Computed values

compound	space group	method	remark	result
GaCuPtCo	F-43m	r2SCAN	-	cell volume 209.3 Å³; number of formula units Z 4
AlInSb2O8	C2/c	r2SCAN	-	cell volume 525.6 Å³; number of atoms in the cell 48
Al2Rh3PdTa2	I4mm	PET-OMAD-S (machine-learned potential)	-	cell volume 230.3 Å³; number of formula units Z 2; volume per atom 14.39 Å³
As4S3O	P1	r2SCAN+D3(BJ)	-	cell volume 178.6 Å³; number of formula units Z 1
Bi3TeI	R3m	r2SCAN+rVV10	-	cell volume (hexagonal axes, 15 atoms) 564.6 Å³
RuTa3	Immm	vdW-DF-cx	-	cell volume 132.4 Å³; number of atoms in the cell 8
wurtzite InP	-	r2SCAN	-	cell volume (4 atoms) 102.9 Å³; volume per atom 25.72 Å³
BiLi3Se4	Cmmm	HSE06	-	cell volume (Z = 2) 332.9 Å³
BiAl3HgSb2Te	Pmm2	r2SCANh	-	cell volume 252.0 Å³; number of atoms in the cell 8
Hg3Cd2Se2TeS2	Pm	PBEsol	-	cell volume (20 atoms) 567.0 Å³; volume per atom 28.35 Å³
Ce2TeSeF2	P4mm	MS-B86bl	-	cell volume 131.0 Å³; number of formula units Z 1
NbN	P63mc	PET-OMAD-S (machine-learned potential)	-	cell volume 51.31 Å³; number of atoms in the cell 4
Sc2GaAlO6	P-6m2	PBEsol	-	cell volume 106.5 Å³; number of formula units Z 1; volume per atom 10.65 Å³
MnSb7As24Te48	Cm	r2SCAN+rVV10	-	cell volume 4955 Å³; number of atoms in the cell 160
Nb2Ta5	R-3m	PET-OMAD-S (machine-learned potential)	-	cell volume (hexagonal axes, Z = 3) 370.4 Å³
SnSiGe2	Pmm2	PET-OMat-S (machine-learned potential)	-	cell volume 103.5 Å³; number of formula units Z 1
InGeSbI6	P312	PBEsol	-	cell volume (Z = 1) 365.7 Å³
Na2ThBr6	P-31m	rVV10	-	cell volume (Z = 1) 295.0 Å³; volume per atom 32.77 Å³
PbZr3O8	I-42m	SevenNet-l3i5 (machine-learned potential)	-	cell volume (Z = 2) 290.4 Å³
Cd3ZnSe4	I-42m	WC	-	cell volume 423.7 Å³; number of formula units Z 2; volume per atom 26.48 Å³
Ba3SnTi2O9	Cmm2	PBEsol	-	cell volume (30 atoms) 398.7 Å³
Pb4SrSe5	R-3m	r2SCAN+rVV10	-	cell volume (hexagonal axes) 879.9 Å³; number of atoms in the cell 30; volume per atom 29.33 Å³
Hg3CdS3Te	R3m	Stillinger-Weber (force field)	-	cell volume (hexagonal axes) 648.6 Å³; number of atoms in the cell 24; volume per atom 27.03 Å³
Y3Fe2Au	P4/mmm	HSEsol	doubtful	cell volume (Z = 1) 133.3 Å³
Cd2Cs2Br3Cl3	R-3m	PBEsol	-	cell volume (hexagonal axes, 30 atoms) 919.7 Å³
YZn4Ga	Cmmm	rMS-RPBEl	-	cell volume 205.8 Å³; number of atoms in the cell 12; volume per atom 17.15 Å³
Ga4TeSe3	P3m1	PBE+D3(BJ)	-	cell volume 205.7 Å³; number of formula units Z 1
SiTe	Cmc21	rVV10	-	cell volume (8 atoms) 234.0 Å³
Al3InPSb3	R3m	PBEsol	-	cell volume (hexagonal axes) 675.7 Å³; number of formula units Z 3; volume per atom 28.15 Å³
LiNbO3	C2/m	r2SCAN	-	cell volume (20 atoms) 245.6 Å³
K3AcSb2O6	P-3m1	r2SCAN	-	cell volume 249.4 Å³; number of formula units Z 1
TaZrC2	P-3m1	LDA	-	cell volume 139.6 Å³; number of formula units Z 3